DFT results

When rhombohedral PdCoO2(01-12) on cubic Mo(110) is calculated with r2SCAN+rVV10, the work of separation per unit area is 3.69 J/m2, the minimum distance across the interface d_min is 1.99 Å and the contact potential is 0.328 eV.

When hexagonal TaB2(0001) on orthorhombic SiS2(100) is calculated with r2SCAN+rVV10 (remark: this method failed a lab check: work of separation), the work of separation per unit area is 2.20 J/m2.

When Pm-3n Nb3Au(110) on F-43m AlSb(110) is calculated with r2SCAN+rVV10 (remark: this method failed a lab check: work of separation), the work of separation per unit area is 2.72 J/m2.

We ran r2SCAN+rVV10 on orthorhombic NbB(001) on hexagonal MoSe2(0001) (remark: this method failed a lab check: work of separation) and found that its work of separation per unit area is 1.04 J/m2.